Computed values

Formula & Space group & Method & Result \\
\hline
Ni5Ru & Cmmm, No. 65 & DFT-r2SCAN & permittivity at 633 nm (ε1) -14; permittivity at 633 nm (ε2) 30 \\
cubic Ca3SnO(110)/SiO2(100) (P4_12_12) stack & - & r²SCAN+rVV10 & shortest distance across 2.23 Å \\